Simulation summary

HBO₂ in #19 was studied in r²SCAN+rVV10, where its computed band gap equals 7.60 eV.
ZnMoN₂ in #186 was studied in r²SCAN, where its density ρ equals 7.52 g/cm3 and its E_coh equals 4.59 eV/atom.
Ru₃Cu in #187 was studied in MACE-MPA-0 (machine-learned potential), where its B_0 equals 255 GPa.
Within GW (G0W0 from PBE), ordered In₀.₅Sc₀.₅N in #115 is found to have a computed min. direct gap of 2.721 eV.